First-principles data

We ran HSE06 on Mn(i) diffusion in tetragonal SrTiO3 (2+ charge state, unpaired electrons: 3) (remark: If the spin changes on the way, to 5 unpaired electrons, the barrier in r2SCAN in the smaller cell could be as low as 1.53 eV) and found that its 3D migration barrier is 2.09 eV.